DFT results

Q: What does r²SCAN give for a-ZrO₂ covered by crystalline Hf, interfacial oxygen 7 nm⁻² (remark: a learned potential made the glass)?
A: The work function of the parted electrode is 3.914 eV and the unrelaxed work of separation is 3.596 J/m².